Simulation summary

r²SCAN+rVV10 with HSE06 band edges predicts that R-3m CaCN2(01-12) on Pca21 ZrO2(100) has a valence band discontinuity ΔEv (positive if higher in CaCN2) of 1.73 eV and a conduction band discontinuity ΔEc (positive if higher in CaCN2) of 1.08 eV.

DFT-r2SCAN predicts that Au4Sr3Si2 (space group C2/m, monoclinic) has an imaginary part of the dielectric constant due to interband transitions at 3 eV of 4.0 and an imaginary part of the dielectric constant due to interband transitions at 5 eV of 5.8.

r²SCAN+rVV10 gives HfCdCl6 (space group P-31c, trigonal) a minimum Hf–Cl interatomic distance of 2.46 angstrom and a minimum Cd–Cl interatomic distance of 2.63 angstrom.

r²SCAN with HSE06 band edges gives the v_Cd defect in Suzuki phase CdNa6Cl8 (Δμ at the growth limit of lowest defect ΔHf) a formation energy (EF = Eg/2) of 2.02 eV.